We ran HSE06 on chalcopyrite AgGaSe2 ([001]–[110] shear strain: +3.38%) and found that its mean nearest-neighbor separation is 2.477 Å, its shortest Se–X distance (X in the first shell) is 2.415 Å and its maximum distance from Se to its first-shell neighbors is 2.675 Å.